{"formula": "cubic magnesium cobaltite (MgCo2O4)", "sg": "Fd-3m", "xc": "r2SCAN+U", "vibrational contribution to the free energy at 50 K [meV atom⁻¹]": 85, "vibrational contribution to the free energy at 100 K [meV atom⁻¹]": 85, "vibrational contribution to the free energy at 200 K [meV atom⁻¹]": 81, "vibrational contribution to the free energy at 298 K [meV atom⁻¹]": 71, "vibrational contribution to the free energy at 600 K [meV atom⁻¹]": 10, "vibrational contribution to the free energy at 1000 K [meV atom⁻¹]": -125}
{"formula": "trigonal MgZnSeS", "sg": "P3m1", "xc": "DFT (r2SCAN)", "principal EFG component Vzz at the Mg site [×10²¹ V/m²]": -0.24, "asymmetry parameter η of the Mg EFG tensor": 0.00, "absolute value of eQV_zz/h at the magnesium nucleus [MHz]": 1.15, "highest nuclear quadrupole resonance frequency of magnesium [MHz]": 0.344, "principal EFG component Vzz at the Zn site [×10²¹ V/m²]": -0.147, "asymmetry parameter η of the Zn EFG tensor": 0.00}
{"formula": "orthorhombic FeZr6Cl14", "sg": "Cmce", "xc": "r2SCAN+rVV10", "shear modulus of elasticity [GPa]": 15.1, "modulus of elasticity in tension [GPa]": 37.7, "Poisson's ratio ν": 0.25, "calculated density [g/cm³]": 3.40, "bulk modulus (K) [GPa]": 24.7, "A^U": 0.71}
{"formula": "orthorhombic DyCoSi", "sg": "Pnma", "xc": "DFT (r2SCAN)", "principal EFG component Vzz at the Co site [×10²¹ V/m²]": 4.76, "asymmetry parameter η of the Co EFG tensor": 0.98, "absolute value of eQV_zz/h at the cobalt nucleus [MHz]": 48.3, "highest nuclear quadrupole resonance frequency of cobalt [MHz]": 9.30, "principal EFG component Vzz at the Si site [×10²¹ V/m²]": 1.63, "asymmetry parameter η of the Si EFG tensor": 0.12}
{"formula": "ScCu3", "sg": "P63/mmc", "xc": "AM05", "calculated band gap [eV]": 0.00}
{"formula": "tetragonal ScNiAlN", "sg": "P4/nmm", "xc": "DFT (r2SCAN)", "second-order elastic constant C11 [GPa]": 200, "second-order elastic constant C12 [GPa]": 127, "second-order elastic constant C13 [GPa]": 114, "second-order elastic constant C33 [GPa]": 272, "second-order elastic constant C44 [GPa]": 53.9, "second-order elastic constant C66 [GPa]": 108}
{"formula": "hexagonal TaAuAl", "sg": "P6_3/mmc", "xc": "DFT (r2SCAN)", "lowest zone-center optical phonon frequency (negative if imaginary) [cm-1]": 61.78}
{"formula": "monoclinic barium metavanadate (BaV2O6)", "sg": "C2/m", "case": "(010) face, d_slab = 7.5 Å", "xc": "HISS", "remark": "doubtful: it includes the strain energy of another functional's geometry", "surface energy [J/m2]": 0.28}